Computed values

* monoclinic Co1 O12 P4 [P21, No. 4]: r²SCAN+U total magnetic moment 0.00 μB per formula unit